Calculated properties

[AMSET without the carriers' screening of phonons (r2SCAN's bands fitted to HSE06's, with spin-orbit coupling)] tetragonal CdAsP in #92, temperature: 600, bands: hse06, carriers: electrons, doping: 19: electron mobility at 600 K (AMSET) = 37 cm²/Vs, electron drift mobility along the second-best axis at T = 600 K from AMSET = 45 cm²/Vs, polar optical phonon (POP) fraction of intrinsic electron scattering at 600 K = 93 %, intrinsic electron–polar-phonon scattering rate at 600 K = 62.4 per ps, electron drift mobility μ computed using AMSET at a carrier density of 10¹⁹ cm⁻³ and 600 K = 27 cm²/Vs, AMSET n-type conductivity at 600 K for n = 10¹⁹ cm⁻³ = 44 S/cm